Calculations on In$_3$Pd$_4$MgBa$_2$ [P$\bar{4}$m2, no. 115] with r²SCAN yield an ω$_p$ of 4.26 eV, an rms electron group velocity at E$_F$ of 5.53 ×10⁵ m/s, a ρ$_{0λ}$ product of 16.1 ×10⁻¹⁶ Ω m², a minimum plasma frequency of 3.61 eV, an ω$_p$,max of 4.55 eV and a resistivity × MFP along the best axis of 13.9 ×10⁻¹⁶ Ω m².